First-principles data

Q: What does DFT-r2SCAN give for Zr5Ga2Sb in I4/mcm?
A: The bulk elastic modulus is 118 GPa.

Q: What does DFT-r2SCAN give for SnCs₂GeCl₂Br₄ in No. 8 (superlattice, 1/1 stacking) (remark: doubtful: it includes the strain energy of another functional's geometry)?
A: The ΔEf is -1.47 eV per atom.